ordered AlSnSe1.5S0.5 (space group Fmm2) by DFT (LDA) → unit-cell volume (32 atoms) 772.3 Å³
Ag2PdY3 (space group P-3m1) by r²SCAN+SOC → unit-cell volume 137.7 Å³, number of formula units Z 1
orthorhombic PbCsBr3 by DFT-r2SCAN → unit-cell volume 769.5 Å³, number of atoms in the cell 20
NiTaP (space group P-62m) by DFT-PBE → unit-cell volume (9 atoms) 118.1 Å³
Zn7Pt3 (space group Amm2) by PET-OMat-S (machine-learned potential) → unit-cell volume (Z = 2) 295.9 Å³
Cu2OsZr2Ca (space group P-3m1) by DFT-r2SCAN → unit-cell volume 114.1 Å³, number of formula units Z 1
Bi2Ni3Sb (space group Cmcm) by DFT-r2SCAN → unit-cell volume (Z = 4) 445.2 Å³, volume per atom 18.55 Å³
L11 PtCu by MACE-MPA-0 (machine-learned potential) → unit-cell volume (hexagonal axes) 83.93 Å³, number of formula units Z 3